When AgZn2InS4 [I-42m] is calculated with r2SCAN, the volume of the unit cell (16 atoms) is 350.7 Å³ and the volume per atom is 21.92 Å³.

We ran PBEsol on Cr$_{3}$Nb$_{2}$Hf$_{3}$N$_{8}$ [Pm] and found that its volume of the unit cell is 161.9 Å³, its number of atoms in the cell is 16 and its volume per atom is 10.12 Å³.

We ran PBEsol on AlAuS$_{2}$ [C2/c] and found that its volume of the unit cell (Z = 4) is 297.1 Å³.

When InAgAu$_{2}$ [P4/mmm] is calculated with HSE06, the volume of the unit cell (Z = 1) is 75.33 Å³.